Simulation summary

Sr3YTe4 (Cmmm); r²SCAN+rVV10; electrons per atom (filled shells, Y 4d): 2.1; electrons per atom (filled shells, Te 5s): 1.8; band centre from the Fermi level (filled shells, Te 5s): -12.30 eV; electrons per atom (filled shells, Te 5p): 5.2; band centre from the Fermi level (filled shells, Te 5p): -3.89 eV
Ba3Sc2S6 (I4/mmm); r²SCAN+rVV10; electrons per atom (filled shells, Ba 5p): 6.0; band centre from the valence band top (filled shells, Ba 5p): -12.47 eV; electrons per atom (filled shells, Sc 3d): 1.7; electrons per atom (filled shells, S 3p): 5.1; band centre from the valence band top (filled shells, S 3p): -2.10 eV
BaZn3Ge2 (C2/m); DFT (r2SCAN); electrons per atom (filled shells, Ba 5p): 6.0; band centre from the Fermi level (filled shells, Ba 5p): -13.96 eV; electrons per atom (filled shells, Zn 3d): 10; band centre from the Fermi level (filled shells, Zn 3d): -7.86 eV; electrons per atom (filled shells, Ge 4s): 1.7; band centre from the Fermi level (filled shells, Ge 4s): -8.71 eV
Sc5Pt4Si6 (Immm); DFT (r2SCAN); electrons per atom (filled shells, Sc 3d): 1.9; band centre from the Fermi level (filled shells, Sc 3d): -2.35 eV; electrons per atom (filled shells, Pt 5d): 9.0; band centre from the Fermi level (filled shells, Pt 5d): -4.41 eV; electrons per atom (filled shells, Si 3p): 3.1; band centre from the Fermi level (filled shells, Si 3p): -3.91 eV
Ac2(CN2)NCl (Cmmm); DFT (r2SCAN); electrons per atom (filled shells, Ac 6d): 1.4; band centre from the valence band top (filled shells, Ac 6d): -3.12 eV; electrons per atom (filled shells, Ac 5f): 0.4; band centre from the valence band top (filled shells, Ac 5f): -2.84 eV; electrons per atom (filled shells, C 2p): 1.9; band centre from the valence band top (filled shells, C 2p): -6.07 eV
ZrTi6Sb6 (P6/mmm); DFT (r2SCAN); electrons per atom (filled shells, Zr 4d): 3.3; band centre from the Fermi level (filled shells, Zr 4d): -2.31 eV; electrons per atom (filled shells, Ti 3d): 3.1; band centre from the Fermi level (filled shells, Ti 3d): -1.88 eV; electrons per atom (filled shells, Sb 5s): 1.6; band centre from the Fermi level (filled shells, Sb 5s): -10.35 eV
Ba2La2MnW2O12 (R-3m); r²SCAN+U; electrons per atom (filled shells, Ba 5p): 5.9; band centre from the valence band top (filled shells, Ba 5p): -12.79 eV; electrons per atom (filled shells, La 5d): 1.1; band centre from the valence band top (filled shells, La 5d): -4.52 eV; electrons per atom (filled shells, La 4f): 0.2; band centre from the valence band top (filled shells, La 4f): -3.45 eV
Sc3NTe3 (P21/c); DFT (r2SCAN); electrons per atom (filled shells, Sc 3d): 1.6; band centre from the valence band top (filled shells, Sc 3d): -2.90 eV; electrons per atom (filled shells, N 2p): 4.2; band centre from the valence band top (filled shells, N 2p): -3.54 eV; electrons per atom (filled shells, Te 5s): 1.8; band centre from the valence band top (filled shells, Te 5s): -11.01 eV